Ni1 Pt1 Zr1 in Cmcm by r²SCAN → avg. Bader charge (Zr) 1.73 e, avg. Bader charge (Ni) -0.58 e, avg. Bader charge (Pt) -1.15 e
H2 O4 Ra1 Si1 in P2<sub>1</sub>/c by r²SCAN → avg. Bader charge (Ra) 1.72 e, avg. Bader charge (H) 0.62 e, avg. Bader charge (Si) 3.30 e, avg. Bader charge (O) -1.56 e